Simulation summary

Cr2O13Ti5 (P-1)
functional: r2SCAN+U
V/N: 10.3 Å^3/atom

a-SiO2/largely crystalline HfO2 with a mixed LaO_x–HgO_x layer (75% La, 25% Hg)
functional: r2SCAN with HSE06's opening
remark: a learned potential made the glass
calculated slab band gap: 3.532 eV

B4 zinc monoxide, (V_O–Mg_Zn) defect complex
functional: HSE06
binding energy Eb for Fermi level at the valence band maximum (energy cost of separating the pair): -0.20 eV
binding energy Eb for Fermi level in the middle of the gap (energy cost of separating the pair): -0.20 eV
binding energy Eb for Fermi level at the conduction band minimum (energy cost of separating the pair): -0.45 eV
binding energy Eb for neutral defects (energy cost of separating the pair): -0.45 eV

chalcopyrite copper indium disulfide (I-42d)
functional: r2SCAN
single-axis rms displacement u_rms (Cu, 298 K): 0.131 angstrom
single-axis rms displacement u_rms (In, 298 K): 0.104 angstrom
single-axis rms displacement u_rms (S, 298 K): 0.099 angstrom

AlFeH6Na (P312)
functional: HSE06
calculated smallest direct gap: 3.50 eV

BaMgPd2 (R-3m)
functional: PBEsol
B0: 43 GPa

amorphous Si48B30Al14Sr8 oxide
functional: r2SCAN+rVV10
remark: a learned potential made the glass
harmonic vibrational heat capacity per unit mass at 500 K: 0.949 J/(g K)
harmonic vibrational heat capacity per unit mass at 600 K: 1.01 J/(g K)

Co2Ge4Sc3 (C2/m)
functional: r2SCAN
B0: 110 GPa

Al2As3In2P (P3m1), biaxial ε∥ = +2.4%, (10-10) plane
functional: PET-MAD-S 1.6 (machine-learned potential)
frequency of the lowest Γ-point optical mode (negative values denote imaginary frequencies): 44.62 cm^-1

AgBi2O8Te (C2/m)
functional: r2SCAN
density of states at the Fermi energy: 0.28 per eV per atom

AcClO2Pb (I4mm)
functional: r2SCAN+rVV10
Pb 6s orbital occupancy per atom: 1.7
occupied Pb 6s band center relative to the valence band maximum: -5.31 eV
Pb 6p orbital occupancy per atom: 1.1
occupied Pb 6p band center relative to the valence band maximum: -2.23 eV
Ac 6d orbital occupancy per atom: 1.2
occupied Ac 6d band center relative to the valence band maximum: -2.49 eV

Pt3Sb (Cmmm), 121Sb Mössbauer spectroscopy
functional: r2SCAN
Sb isomer shift relative to InSb: -0.03 mm/s
Sb quadrupole coupling constant: 1.74 mm/s
Sb-site Vzz: -3.97 ×10²¹ V/m²
(Vxx − Vyy)/Vzz at the Sb site: 0.24

KCaPO4 (P21/c)
functional: DSH
calculated lowest direct bandgap: 8.844 eV

CInTi2 (R3m)
functional: r2SCAN
lightness in the CIE L*a*b* color space: 74
CIELAB a*: 0.00
CIELAB b*: 1
C*: 1

La2Se5 (Cmcm)
functional: r2SCAN+rVV10
Im ε_inter at ħω = 0.5 eV: 14
Im ε_inter at ħω = 0.75 eV: 4.5
Im ε_inter at ħω = 1 eV: 2.7
Im ε_inter at ħω = 1.25 eV: 2.0
Im ε_inter at ħω = 1.5 eV: 1.7
Im ε_inter at ħω = 2 eV: 1.3

Cu3TaSe4 (110) [P-43m]/LaGaO3 (100) [Pnma] heterojunction
functional: r2SCAN+rVV10 with HSE06 band edges
Ev(Cu3TaSe4) - Ev(LaGaO3): 1.95 eV
Ec(Cu3TaSe4) - Ec(LaGaO3): -1.16 eV